DFT results

Task: estimate the r²SCAN+rVV10 result for Sc2ErK3Te6 (space group C2/m, #12) (remark: 4f levels left out).
Answer: distance to the convex hull 3 meV per atom, mass density 4.82 g/cc and DFT+SOC formation energy -1.520 eV atom⁻¹

Q: What does DFT (r2SCAN) give for Rb2Cu(CO3)2 (space group C2/m)?
A: The distance to the convex hull is 9 meV per atom, the atomization energy per atom is 5.01 eV atom⁻¹ and the mass density is 3.49 g/cc.

Task: estimate the r²SCAN+rVV10 result for PuPbBr6 (space group C2/m, #12).
Answer: distance to the convex hull 33 meV per atom, atomization energy per atom 3.31 eV atom⁻¹, mass density 5.47 g/cc and DFT+SOC formation energy -1.331 eV atom⁻¹

Task: estimate the r²SCAN+rVV10 result for ZnAg2SiTe4 (space group I-4, #82).
Answer: distance to the convex hull 1 meV per atom, atomization energy per atom 3.05 eV atom⁻¹, mass density 5.80 g/cc and DFT+SOC formation energy -0.188 eV atom⁻¹

Task: estimate the r²SCAN+rVV10 result for UScCsS5 (space group Cmcm, #63).
Answer: distance to the convex hull 0.0 meV per atom, atomization energy per atom 5.05 eV atom⁻¹, mass density 4.66 g/cc and DFT+SOC formation energy -1.747 eV atom⁻¹

Q: What does r²SCAN+rVV10 give for Au2NiBa8 (space group C2/m, #12)?
A: The distance to the convex hull is 52 meV per atom, the atomization energy per atom is 3.00 eV atom⁻¹, the mass density is 4.75 g/cc and the DFT+SOC formation energy is -0.236 eV atom⁻¹.

Q: What does r²SCAN+rVV10 give for Mg2K2SbAs (space group P4mm, #99)?
A: The distance to the convex hull is 15 meV per atom, the atomization energy per atom is 2.67 eV atom⁻¹, the mass density is 3.10 g/cc and the DFT+SOC formation energy is -0.782 eV atom⁻¹.

Q: What does r²SCAN+rVV10 give for C6H3Cl2OTl (space group P21/c)?
A: The distance to the convex hull is 339 meV per atom, the atomization energy per atom is 4.92 eV atom⁻¹, the mass density is 3.34 g/cc and the DFT+SOC formation energy is -0.208 eV atom⁻¹.

Q: What does r²SCAN+U give for Mn2Cm3Sb3O14 (space group R-3m)?
A: The distance to the convex hull is 0.0 meV per atom, the mass density is 8.39 g/cc, the net magnetic moment is 7 μB per formula unit and the DFT+SOC formation energy is -2.496 eV atom⁻¹.

Q: What does r²SCAN+rVV10 give for AuTeBr (space group P21/c)?
A: The distance to the convex hull is 0.0 meV per atom, the atomization energy per atom is 2.84 eV atom⁻¹, the mass density is 7.76 g/cc and the DFT+SOC formation energy is -0.234 eV atom⁻¹.

Task: estimate the r²SCAN+rVV10 result for YMgInCl6 (space group P-31c).
Answer: distance to the convex hull 34 meV per atom, atomization energy per atom 4.00 eV atom⁻¹ and mass density 2.81 g/cc

Q: What does r²SCAN+rVV10 give for C13H10N2O (space group P2_1, #4)?
A: The distance to the convex hull is 167 meV per atom, the atomization energy per atom is 5.33 eV atom⁻¹ and the mass density is 1.51 g/cc.

Task: estimate the r²SCAN+rVV10 result for Ga4GeSb2Se (space group I-42m, #121).
Answer: distance to the convex hull 27 meV per atom, atomization energy per atom 3.31 eV atom⁻¹, mass density 5.39 g/cc and DFT+SOC formation energy -0.245 eV atom⁻¹

Task: estimate the r²SCAN+rVV10 result for ZrSc3Na3Te8 (space group R-3m, #166).
Answer: distance to the convex hull 13 meV per atom, atomization energy per atom 4.13 eV atom⁻¹, mass density 4.88 g/cc and DFT+SOC formation energy -1.318 eV atom⁻¹

Q: What does DFT (r2SCAN) give for Ba5Ru2O11 (space group C2/c, #15)?
A: The distance to the convex hull is 0.0 meV per atom, the atomization energy per atom is 5.27 eV atom⁻¹ and the mass density is 6.34 g/cc.

Task: estimate the r²SCAN+rVV10 result for C5H8ClN3 (space group C2/m).
Answer: distance to the convex hull 117 meV per atom, atomization energy per atom 4.54 eV atom⁻¹ and mass density 1.51 g/cc

Task: estimate the r²SCAN+rVV10 result for TmTbK2S4 (space group P2/m, #10) (remark: 4f levels left out).
Answer: distance to the convex hull 2 meV per atom and mass density 4.41 g/cc

Task: estimate the r²SCAN+U+rVV10 result for V2NaCs3Cl9 (space group C2/m, #12).
Answer: distance to the convex hull 33 meV per atom and mass density 3.54 g/cc

Task: estimate the DFT (r2SCAN) result for ZnH2S2O8 (space group P2_1/c, #14).
Answer: distance to the convex hull 0.0 meV per atom, atomization energy per atom 4.05 eV atom⁻¹ and mass density 2.97 g/cc

Task: estimate the DFT (r2SCAN) result for KNa2PO3S (space group Cm).
Answer: distance to the convex hull 14 meV per atom, atomization energy per atom 4.31 eV atom⁻¹ and mass density 2.48 g/cc

Q: What does r²SCAN+U+rVV10 give for Co2CuCl6 (space group C2/c, #15)?
A: The distance to the convex hull is 91 meV per atom and the mass density is 3.09 g/cc.

Q: What does r²SCAN+rVV10 give for Sr5SiSb2 (space group Pnma, #62)?
A: The distance to the convex hull is 3 meV per atom, the atomization energy per atom is 3.51 eV atom⁻¹, the mass density is 4.15 g/cc and the DFT+SOC formation energy is -0.994 eV atom⁻¹.

Task: estimate the DFT (r2SCAN) result for IrY3O6 (space group R-3, #148).
Answer: distance to the convex hull 78 meV per atom, atomization energy per atom 6.70 eV atom⁻¹, mass density 6.83 g/cc and DFT+SOC formation energy -3.056 eV atom⁻¹

Q: What does DFT (r2SCAN) give for RhFeCoSe4 (space group P4_122, #91)?
A: The distance to the convex hull is 41 meV per atom, the atomization energy per atom is 3.96 eV atom⁻¹ and the mass density is 6.62 g/cc.